When LaZnSbO [No. 129] is calculated with r2SCAN, the cell volume V (Z = 2) is 171.6 Å³.
When InLi3O2 [No. 166] is calculated with SevenNet-0 (machine-learned potential) (remark: doubtful: it relaxed to a cell whose proportions differ from the given one's by over 8%), the volume of the unit cell (hexagonal axes) is 276.8 Å³ and the number of formula units Z is 3.
We ran PBE on ZrSi2CGe2 [Cm] and found that its volume of the conventional unit cell (Z = 2) is 219.5 Å³.
We ran PBE on AcPt [No. 221] and found that its unit cell volume (Z = 1) is 54.36 Å³.
We ran LDA on RbZnCO3F [No. 187] and found that its conventional cell volume (7 atoms) is 88.27 Å³ and its volume per atom is 12.61 Å³.
When Hf4Fe4Ir2Rh2Al3In [No. 42] is calculated with HSE06, the cell volume is 946.7 Å³ and the number of formula units Z is 4.
When W3Zn [No. 223] is calculated with HSEsol, the volume of the unit cell is 118.9 Å³ and the number of atoms in the cell is 8.
When CsLi2Sb [No. 38] is calculated with SevenNet-0 (machine-learned potential), the cell volume (8 atoms) is 255.4 Å³ and the volume per atom is 31.92 Å³.
We ran r2SCAN+SOC on ThSbTe [No. 129] and found that its unit cell volume (6 atoms) is 181.6 Å³.
When Ba3Ir2NbO9 [P63/mmc] is calculated with r2SCAN, the volume of the unit cell (Z = 2) is 411.9 Å³.
We ran BEEF-vdW on Sc4IrZn3 [No. 123] and found that its cell volume V (Z = 1) is 146.5 Å³ and its volume per atom is 18.31 Å³.
When LiIr2Sn [No. 225] is calculated with r2SCAN, the unit cell volume is 234.2 Å³ and the number of formula units Z is 4.